Computed values

r2SCAN predicts that orthorhombic Cu<sub>3</sub>ScO<sub>6</sub> (Cmmm) (T = 300 K) has a cutoff frequency for 50% of the phonon heat transport in 100 nm grains of 101 cm⁻¹ and a cutoff frequency for 90% of the phonon heat transport in 100 nm grains of 329 cm⁻¹.
r2SCAN predicts that cubic Ca<sub>6</sub>ZrS<sub>8</sub> (Fm-3m) (T = 600 K) has a cutoff frequency for 50% of the phonon heat transport in 100 nm grains of 82 cm⁻¹ and a cutoff frequency for 90% of the phonon heat transport in 100 nm grains of 208 cm⁻¹.